DFT results

SevenNet-0 (machine-learned potential) predicts that CaLa2Se3 (space group P-3m1, trigonal) has a volume of the unit cell (6 atoms) of 166.6 Å³ and a volume per atom of 27.77 Å³. DFT (PBEsol) gives Mg3ZnO4 (space group P4/mmm, tetragonal) a volume of the unit cell of 75.57 Å³, a number of formula units Z of 1 and a volume per atom of 9.446 Å³. MACE-MPA-0 (machine-learned potential) predicts that barium disilicide (BaSi2) (space group P6/mmm, hexagonal) has a volume of the unit cell of 76.95 Å³ and a number of atoms in the cell of 3. DFT (r2SCAN) predicts that In3GaTe4 (space group I-42m) has a volume of the unit cell of 515.0 Å³ and a number of formula units Z of 2.